compound & method & interfacial energy γ [J/m²] \\
\hline
Ge (001)–Cr$_3$Si interface & r2SCAN meta-GGA & 2.26 \\
Nb2AlC on Si(001) & r2SCAN meta-GGA & 0.62 \\
Si (001)–VIr$_3$ interface & r2SCAN meta-GGA & -0.19 \\
Si (001)–TiSi interface, with W segregated at the interface & r2SCAN meta-GGA & 1.42 \\